First-principles data

formula & symmetry & theory & result \\
\hline
BiTaO₄ & I4₁/a, no. 88 & r2SCAN meta-GGA & mean Bader basin volume V_Bader of Bi 16.1 Å3; mean Bader basin volume V_Bader of Ta 10.2 Å3; mean Bader basin volume V_Bader of O 13.5 Å3 \\
Mg7Zn2Ga2 & C2/m & r2SCAN meta-GGA & mean Bader basin volume V_Bader of Mg 9.3 Å3; mean Bader basin volume V_Bader of Zn 40.8 Å3; mean Bader basin volume V_Bader of Ga 33.9 Å3 \\
Ca₆Pd₃Ag & P2₁/m, no. 11 & r2SCAN meta-GGA & mean Bader basin volume V_Bader of Ca 17.5 Å3; mean Bader basin volume V_Bader of Pd 44.4 Å3; mean Bader basin volume V_Bader of Ag 40.9 Å3 \\
RaCuSF & P4/nmm & r2SCAN meta-GGA & mean Bader basin volume V_Bader of Ra 27.2 Å3; mean Bader basin volume V_Bader of Cu 13.3 Å3; mean Bader basin volume V_Bader of S 25.4 Å3; mean Bader basin volume V_Bader of F 15.0 Å3 \\
PtAu₃Ga₂ & Cmc2₁, no. 36 & r2SCAN meta-GGA & mean Bader basin volume V_Bader of Pt 19.6 Å3; mean Bader basin volume V_Bader of Au 19.4 Å3; mean Bader basin volume V_Bader of Ga 11.9 Å3 \\
Ca₂Cu₃ZnAl₄ & P4̄m2, no. 115 & r2SCAN meta-GGA & mean Bader basin volume V_Bader of Ca 14.0 Å3; mean Bader basin volume V_Bader of Cu 25.6 Å3; mean Bader basin volume V_Bader of Zn 22.4 Å3; mean Bader basin volume V_Bader of Al 13.4 Å3 \\
K5TcO4Cl2 & Amm2 & r2SCAN meta-GGA & mean Bader basin volume V_Bader of K 20.8 Å3; mean Bader basin volume V_Bader of Tc 14.0 Å3; mean Bader basin volume V_Bader of O 20.2 Å3; mean Bader basin volume V_Bader of Cl 34.7 Å3 \\
Hf₆ZrNb & Amm2, no. 38 & r2SCAN meta-GGA & mean Bader basin volume V_Bader of Hf 21.6 Å3; mean Bader basin volume V_Bader of Zr 18.8 Å3; mean Bader basin volume V_Bader of Nb 26.9 Å3 \\
PrFe₂Ge₂ & I4/mmm, no. 139 & r2SCAN meta-GGA & mean Bader basin volume V_Bader of Pr 19.9 Å3; mean Bader basin volume V_Bader of Fe 14.1 Å3; mean Bader basin volume V_Bader of Ge 20.5 Å3 \\
Ba₂Ag₆AuZn & C2/m, no. 12 & r2SCAN meta-GGA & mean Bader basin volume V_Bader of Ba 29.5 Å3; mean Bader basin volume V_Bader of Ag 24.2 Å3; mean Bader basin volume V_Bader of Au 29.2 Å3; mean Bader basin volume V_Bader of Zn 19.5 Å3 \\
LiSiF5 & C2/c & r2SCAN meta-GGA & mean Bader basin volume V_Bader of Li 3.1 Å3; mean Bader basin volume V_Bader of Si 2.3 Å3; mean Bader basin volume V_Bader of F 15.0 Å3 \\
NaYbP₂S₆ & P1̄, no. 2 & r2SCAN+rVV10 & mean Bader basin volume V_Bader of Na 10.2 Å3; mean Bader basin volume V_Bader of Yb 16.0 Å3; mean Bader basin volume V_Bader of P 10.6 Å3; mean Bader basin volume V_Bader of S 30.5 Å3 \\
La₄Rh₃Bi₈ & P4̄m2, no. 115 & r2SCAN+rVV10 & mean Bader basin volume V_Bader of La 23.3 Å3; mean Bader basin volume V_Bader of Rh 21.0 Å3; mean Bader basin volume V_Bader of Bi 33.4 Å3 \\
NaSr3UO6 & R-3c & r2SCAN+U & mean Bader basin volume V_Bader of Na 8.5 Å3; mean Bader basin volume V_Bader of Sr 17.6 Å3; mean Bader basin volume V_Bader of U 14.6 Å3; mean Bader basin volume V_Bader of O 16.6 Å3 \\
Sr₂Ag₃ & Immm, no. 71 & r2SCAN meta-GGA & mean Bader basin volume V_Bader of Sr 21.8 Å3; mean Bader basin volume V_Bader of Ag 31.2 Å3 \\
Pd₇Ag & Fm3̄m, no. 225 & r2SCAN meta-GGA & mean Bader basin volume V_Bader of Pd 15.3 Å3; mean Bader basin volume V_Bader of Ag 14.6 Å3 \\
C₁₇H₁₅BrO₄ & P1̄, no. 2 & r2SCAN+rVV10 & mean Bader basin volume V_Bader of C 9.8 Å3; mean Bader basin volume V_Bader of H 6.4 Å3; mean Bader basin volume V_Bader of O 14.4 Å3; mean Bader basin volume V_Bader of Br 36.3 Å3 \\
Ca₂PtGe₃ & Cm, no. 8 & r2SCAN meta-GGA & mean Bader basin volume V_Bader of Ca 13.7 Å3; mean Bader basin volume V_Bader of Pt 27.6 Å3; mean Bader basin volume V_Bader of Ge 22.6 Å3 \\
BaNi₂As₄ & Immm, no. 71 & r2SCAN meta-GGA & mean Bader basin volume V_Bader of Ba 26.9 Å3; mean Bader basin volume V_Bader of Ni 14.8 Å3; mean Bader basin volume V_Bader of As 22.7 Å3 \\
Ba₇Au₅ & C2/m, no. 12 & r2SCAN meta-GGA & mean Bader basin volume V_Bader of Ba 35.2 Å3; mean Bader basin volume V_Bader of Au 48.5 Å3 \\
Cu₂Au₃Zn₃ & P6̄2m, no. 189 & r2SCAN meta-GGA & mean Bader basin volume V_Bader of Cu 11.6 Å3; mean Bader basin volume V_Bader of Au 20.2 Å3; mean Bader basin volume V_Bader of Zn 12.8 Å3 \\
Sr₂YPt₄Sn₃ & P4̄m2, no. 115 & r2SCAN meta-GGA & mean Bader basin volume V_Bader of Sr 19.6 Å3; mean Bader basin volume V_Bader of Y 16.3 Å3; mean Bader basin volume V_Bader of Pt 29.1 Å3; mean Bader basin volume V_Bader of Sn 22.6 Å3 \\
Tl2OsBr4Cl2 & C2/m & r2SCAN+rVV10 & mean Bader basin volume V_Bader of Tl 29.8 Å3; mean Bader basin volume V_Bader of Os 14.6 Å3; mean Bader basin volume V_Bader of Br 31.0 Å3; mean Bader basin volume V_Bader of Cl 26.6 Å3 \\
ScCr₂C₂ & Fddd, no. 70 & r2SCAN meta-GGA & mean Bader basin volume V_Bader of Sc 10.3 Å3; mean Bader basin volume V_Bader of Cr 9.7 Å3; mean Bader basin volume V_Bader of C 13.0 Å3 \\